{"formula": "LiScSn", "sg": "No. 129", "xc": "r2SCAN", "modulus of rigidity (G) [GPa]": 35, "Young's modulus E [GPa]": 87}
{"formula": "BeAl2SiN4", "sg": "No. 31", "xc": "r2SCAN", "V/N [Å^3/atom]": 9.4}
{"formula": "Cs3AlTe3", "sg": "No. 14", "xc": "r²SCAN+rVV10", "mean Bader basin volume V_Bader of Cs [Å3]": 41.9, "mean Bader basin volume V_Bader of Al [Å3]": 8.5, "mean Bader basin volume V_Bader of Te [Å3]": 58.4}
{"formula": "RbCuIn2Br8", "sg": "No. 148", "xc": "r²SCAN+rVV10", "computed Eg^dir [eV]": 1.30}
{"formula": "LiIrSe2", "sg": "R-3m", "case": "+1.5% biaxial strain in the (11-20) plane", "xc": "revPBE0", "computed min. direct gap [eV]": 2.576}
{"formula": "La2Pd3Ag6", "sg": "No. 189", "xc": "r2SCAN", "plasma frequency [eV]": 3.58, "vF,rms [×10⁵ m/s]": 5.29, "ρλ [×10⁻¹⁶ Ω m²]": 21.9, "minimum plasma frequency [eV]": 3.36, "maximum Drude plasma frequency [eV]": 3.99, "ρλ product along the best axis [×10⁻¹⁶ Ω m²]": 18.3}
{"formula": "MgLuNS", "sg": "No. 123", "case": "lattice parameters set to MgScNS values", "xc": "r2SCAN", "remark": "doubtful: two programs disagree under PBEsol", "ε∞ (isotropic average)": 7.377, "n∞ (orientational average)": 2.716}
{"formula": "RbCoH3", "sg": "No. 194", "xc": "r2SCAN", "closest Co–H contact distance [Å]": 1.68, "closest Rb–H contact distance [Å]": 2.97}